DFT results

compound  space group  functional  band-edge frequency ratio f_upper/f_lower of the first phononic bandgap calculated with r2SCAN (1 if no gap exists)  r2SCAN ZPE [meV per atom]  vib. entropy (298 K, r2SCAN) [J/(mol K)]
Fe₃SnGe₂  #191  r2SCAN, harmonic  1  32.9  193.2